{"formula": "Fe (iron)", "sg": "#225", "xc": "SevenNet-l3i5 (machine-learned potential)", "volume of the unit cell (4 atoms) [Å³]": 42.63, "volume per atom [Å³]": 10.66}
{"formula": "ordered Cd0.6Mg0.4S", "sg": "#119", "xc": "r²SCAN", "unit-cell volume (20 atoms) [Å³]": 485.2, "volume per atom [Å³]": 24.26}
{"formula": "PbSrNb2O6", "sg": "I-42m", "xc": "GGA-PBE", "unit cell volume (20 atoms) [Å³]": 269.4}
{"formula": "ordered LiSn1.5Ge0.5Te3", "sg": "#12", "xc": "GGA-PBEsol", "cell volume V (24 atoms) [Å³]": 646.6}
{"formula": "Sc2RhZn", "sg": "#225", "xc": "GGA-PBEsol", "conventional cell volume [Å³]": 272.4, "number of atoms in the cell": 16, "volume per atom [Å³]": 17.02}
{"formula": "TaSiTe", "sg": "#129", "xc": "r2SCAN+rVV10", "unit-cell volume (6 atoms) [Å³]": 125.9, "volume per atom [Å³]": 20.98}
{"formula": "Ce6SiO12", "sg": "R-3", "xc": "r²SCAN", "cell volume (hexagonal axes) [Å³]": 812.2, "number of formula units Z": 3}
{"formula": "SiTeS", "sg": "#24", "xc": "PET-OMAD-S (machine-learned potential)", "volume of the unit cell (12 atoms) [Å³]": 327.2, "volume per atom [Å³]": 27.26}
{"formula": "Rb2N2Te", "sg": "#15", "xc": "r2SCAN+rVV10", "conventional cell volume [Å³]": 616.2, "number of formula units Z": 4, "volume per atom [Å³]": 30.81}
{"formula": "BeGeSb2", "sg": "#122", "xc": "PET-OMAD-S (machine-learned potential)", "unit cell volume [Å³]": 399.1, "number of formula units Z": 4}
{"formula": "SnO2 (tin dioxide)", "sg": "#180", "xc": "vdW-DF-cx", "cell volume V [Å³]": 203.0, "number of atoms in the cell": 9, "volume per atom [Å³]": 22.56}
{"formula": "VWN2", "sg": "#44", "xc": "GGA-PBE", "unit-cell volume [Å³]": 76.08, "number of formula units Z": 2, "volume per atom [Å³]": 9.509}
{"formula": "D022 WNi3", "xc": "EAM (force field)", "unit cell volume (Z = 2) [Å³]": 94.37, "volume per atom [Å³]": 11.80}
{"formula": "In2PAs", "sg": "#166", "xc": "PET-OMat-S (machine-learned potential)", "unit cell volume (hexagonal axes) [Å³]": 269.6, "number of formula units Z": 3}
{"formula": "TaNbOs", "sg": "#65", "xc": "r²SCAN", "cell volume [Å³]": 593.6, "number of atoms in the cell": 36}
{"formula": "CaGa2O4", "sg": "Fd-3m", "xc": "HSE", "cell volume (56 atoms) [Å³]": 655.2}
{"formula": "ordered CuInS0.5Te0.5Se", "sg": "#5", "xc": "MS1", "volume of the unit cell [Å³]": 400.6, "number of atoms in the cell": 16}
{"formula": "Hf4WC2N3", "sg": "#107", "xc": "GGA-PBEsol", "cell volume V [Å³]": 226.5, "number of formula units Z": 2}
{"formula": "SrNi2Ge", "sg": "#194", "xc": "r²SCAN", "unit cell volume (Z = 2) [Å³]": 152.2, "volume per atom [Å³]": 19.03}
{"formula": "KSrSb", "sg": "#216", "xc": "r²SCAN", "volume of the conventional unit cell [Å³]": 512.9, "number of atoms in the cell": 12, "volume per atom [Å³]": 42.74}
{"formula": "Al5GaAs5Se", "sg": "#1", "xc": "PET-OMat-S (machine-learned potential)", "unit cell volume [Å³]": 228.4, "number of atoms in the cell": 12, "volume per atom [Å³]": 19.03}
{"formula": "Zn3NbAu4", "sg": "#123", "xc": "HSE", "unit cell volume (8 atoms) [Å³]": 130.1}
{"formula": "Ta3Co3Ge2Si", "sg": "#174", "xc": "MACE-MPA-0 (machine-learned potential)", "conventional cell volume (9 atoms) [Å³]": 124.3}
{"formula": "InGa2PBi2", "sg": "#156", "xc": "DFT-LDA", "cell volume (6 atoms) [Å³]": 171.6}